{"formula": "IrCu3", "sg": "R-3m", "xc": "r²SCAN", "conventional cell volume (hexagonal axes) [Å³]": 149.0, "number of atoms in the cell": 12, "volume per atom [Å³]": 12.42}
{"formula": "AlMo5", "sg": "Cmmm, no. 65", "xc": "HSEsol", "conventional cell volume [Å³]": 179.8, "number of atoms in the cell": 12}
{"formula": "Na3Y2PuS6", "sg": "C2/m", "xc": "r²SCAN", "conventional cell volume (Z = 2) [Å³]": 553.7}
{"formula": "(SF6)(F2)", "sg": "R-3, no. 148", "xc": "r²SCAN+rVV10", "conventional cell volume (hexagonal axes) [Å³]": 346.7, "number of formula units Z": 3}
{"formula": "HfGeO4", "sg": "I-4m2, no. 119", "xc": "vdW-DF", "conventional cell volume (Z = 2) [Å³]": 158.6}
{"formula": "HfTa2B2C2", "sg": "P6_3/mmc, no. 194", "xc": "r²SCAN", "conventional cell volume (14 atoms) [Å³]": 147.8}
{"formula": "La3Ga5ZrO14", "sg": "P321", "xc": "r²SCAN", "conventional cell volume [Å³]": 308.4, "number of formula units Z": 1}
{"formula": "MgPb3Se2Te2", "sg": "R3m, no. 160", "xc": "GGA-PBEsol", "conventional cell volume (hexagonal axes, Z = 3) [Å³]": 693.2}
{"formula": "MnTa3S6", "sg": "Cmc2_1, no. 36", "xc": "r²SCAN+rVV10", "conventional cell volume (40 atoms) [Å³]": 775.2}
{"formula": "TiMo8", "sg": "I4/mmm, no. 139", "xc": "EAM (force field)", "conventional cell volume (Z = 2) [Å³]": 284.0}
{"formula": "cubic PbTiO3", "sg": "Pm-3m", "xc": "r²SCAN", "conventional cell volume [Å³]": 61.14, "number of formula units Z": 1}
{"formula": "A-site-ordered perovskite YCu3Mn4O12", "sg": "Im-3", "xc": "r²SCAN+U", "conventional cell volume [Å³]": 382.4, "number of formula units Z": 2}
{"formula": "CSe2", "sg": "Cmce, no. 64", "xc": "HSE06+D3", "conventional cell volume (Z = 4) [Å³]": 332.4, "volume per atom [Å³]": 27.70}
{"formula": "TiVCr2N4", "sg": "Pmmm, no. 47", "xc": "PET-OMat-S (machine-learned potential)", "conventional cell volume (8 atoms) [Å³]": 71.94, "volume per atom [Å³]": 8.992}
{"formula": "CrCu2ZnN", "sg": "P4/mmm, no. 123", "xc": "r²SCAN", "remark": "doubtful", "conventional cell volume (Z = 1) [Å³]": 59.67}
{"formula": "AgInCl2", "sg": "R-3m, no. 166", "xc": "PET-MAD-S 1.6 (machine-learned potential)", "conventional cell volume (hexagonal axes) [Å³]": 311.5, "number of atoms in the cell": 12, "volume per atom [Å³]": 25.96}
{"formula": "PdSe", "sg": "P4_2/m, no. 84", "xc": "r²SCAN", "conventional cell volume (Z = 8) [Å³]": 320.8, "volume per atom [Å³]": 20.05}
{"formula": "SnWO5", "sg": "Amm2, no. 38", "xc": "PET-OMAD-S (machine-learned potential)", "conventional cell volume [Å³]": 196.1, "number of atoms in the cell": 14}
{"formula": "AgGaSe2", "sg": "P3m1", "xc": "MACE-MPA-0 (machine-learned potential)", "conventional cell volume (Z = 1) [Å³]": 90.92}
{"formula": "Cd3SeS2", "sg": "I4/mmm, no. 139", "xc": "r²SCAN+rVV10", "conventional cell volume [Å³]": 250.7, "number of atoms in the cell": 12}
{"formula": "CsLi2AlAs2", "sg": "Ibam, no. 72", "xc": "r²SCAN+rVV10", "conventional cell volume [Å³]": 1108, "number of formula units Z": 8}
{"formula": "GaSbO4", "sg": "F-43m, no. 216", "xc": "optB86b-vdW", "conventional cell volume (Z = 4) [Å³]": 610.4, "volume per atom [Å³]": 25.43}
{"formula": "CuAgSb2O4", "sg": "P1, no. 1", "xc": "r²SCAN", "conventional cell volume (Z = 1) [Å³]": 132.8}
{"formula": "La8Ni4Br7", "sg": "C2/m", "xc": "r²SCAN", "conventional cell volume [Å³]": 1055, "number of atoms in the cell": 38}
{"formula": "CuReO4", "sg": "Cmcm", "xc": "r²SCAN+U", "conventional cell volume [Å³]": 336.0, "number of atoms in the cell": 24}
{"formula": "In3PAsSb", "sg": "P3m1, no. 156", "xc": "SevenNet-l3i5 (machine-learned potential)", "conventional cell volume (6 atoms) [Å³]": 185.2, "volume per atom [Å³]": 30.87}
{"formula": "ArSe2", "sg": "P2_1, no. 4", "xc": "r²SCAN+rVV10", "conventional cell volume (72 atoms) [Å³]": 2216, "volume per atom [Å³]": 30.78}
{"formula": "Ni4CuIn5", "sg": "P4/m, no. 83", "xc": "SevenNet-0 (machine-learned potential)", "conventional cell volume [Å³]": 158.5, "number of formula units Z": 1}
{"formula": "BaSr5ZrO8", "sg": "Immm", "xc": "rigid-ion Morse (force field)", "conventional cell volume [Å³]": 548.2, "number of formula units Z": 2, "volume per atom [Å³]": 18.27}
{"formula": "ZrPd2Si2", "sg": "I4/mmm", "xc": "GGA-PBEsol", "conventional cell volume (Z = 2) [Å³]": 155.6}
{"formula": "cubic GeTe", "xc": "GGA-PBEsol", "conventional cell volume [Å³]": 204.7, "number of formula units Z": 4}
{"formula": "Cs2KBi", "sg": "P63/mmc", "xc": "r²SCAN+rVV10", "conventional cell volume [Å³]": 413.0, "number of atoms in the cell": 8, "volume per atom [Å³]": 51.63}